## CrCuTe₄ (space group P2/m), (100) in-plane biaxial strain of +3%
PBEsol results
volume per atom: 25.5 Å³ per atom